{"formula": "LiEuP4O12 (lithium europium tetraphosphate)", "sg": "#15", "xc": "r²SCAN", "electric field gradient V_zz at Li [×10²¹ V/m²]": -0.143, "lithium electric field gradient (EFG) asymmetry parameter": 0.34, "magnitude of e²qQ/h at the Li site [MHz]": 0.138, "highest Li NQR frequency [MHz]": 0.070}
{"formula": "CuZrSiP", "sg": "#129", "case": "(100) surface plane, CuZrSiP termination above CuZrSiP", "xc": "r²SCAN", "average surface stress (f_xx + f_yy)/2 (positive in tension) [N/m]": 1.0}
{"formula": "YSm2LiTe5", "sg": "#36", "xc": "r²SCAN", "average volume per atom [Å3/atom]": 29.6}
{"formula": "MnReGe2", "sg": "#11", "xc": "r²SCAN", "maximum magnetic moment on an individual atom [μ_B]": 3.52, "magnetization [T]": 0.00, "magnitude of the spin polarization at the Fermi level [%]": 0.00, "energy advantage of parallel spin alignment over the best alternative arrangement [meV per magnetic atom]": -75}
{"formula": "SnInAu", "sg": "#2", "xc": "r²SCAN", "reflectance at a wavelength of 450 nm [%]": 73, "reflectance at a wavelength of 550 nm [%]": 72, "reflectance at a wavelength of 633 nm [%]": 72, "reflectance at a wavelength of 650 nm [%]": 72}
{"formula": "ZnMn3Nb3Si2", "sg": "#62", "xc": "r²SCAN", "average volume per atom [Å3/atom]": 14.9}
{"formula": "Mn3Cd3S2Se4", "sg": "#164", "xc": "vdW-DF-cx", "remark": "not the ground state", "electronic density of states near the Fermi level (within about 0.4 eV) [states/eV per atom]": 0.374, "DOS spin polarization near E_F [%]": -10.31, "maximum site-projected spin moment [μ_B]": 4.101}
{"formula": "Ce(CO3)F (cerium fluorocarbonate)", "sg": "#190", "xc": "HSE06", "calculated band gap [eV]": 4.63}
{"formula": "Sb2O3", "sg": "Pccn", "case": "Al on Sb's site", "xc": "DD-RSH-CAM", "remark": "further charges may be stable", "(-2/0) transition level above the valence band [eV]": 3.23, "(-2/0) transition level below the conduction band [eV]": 0.62}
{"formula": "Cd2MgS3", "sg": "#36", "xc": "r²SCAN", "compression modulus [GPa]": 60}
{"formula": "CdPb3Se3Te", "sg": "R3m", "xc": "LDA", "lowest ω_opt(Γ) (< 0 if imaginary) [cm⁻¹]": 34.70}
{"formula": "AlCd2AgO4", "sg": "#121", "case": "Cd vacancy defect", "xc": "r²SCAN with HSE06 band edges", "remark": "further charges may be stable", "(-2/-1) double acceptor level above the valence band [eV]": 1.21, "(-2/-1) double acceptor level below the conduction band [eV]": 0.15}
{"formula": "Ac2Mg6Si3", "sg": "P-62m", "xc": "r²SCAN", "DOS(E_F) [per eV per atom]": 0.12}
{"formula": "MgNiW2O8", "sg": "P1", "xc": "r²SCAN+U", "nearest-neighbour bond length d(W–O) [angstrom]": 1.74, "nearest-neighbour bond length d(Mg–O) [angstrom]": 1.99, "nearest-neighbour bond length d(Ni–O) [angstrom]": 2.01}
{"formula": "K2SrCu(NO2)6 (potassium strontium hexanitrocuprate(II))", "sg": "#69", "xc": "r²SCAN+U", "net magnetic moment μ [μ_B/atom]": 0.00}
{"formula": "Ga3AuPt4Y2", "sg": "#115", "xc": "r²SCAN", "calculated band gap [eV]": 0.00}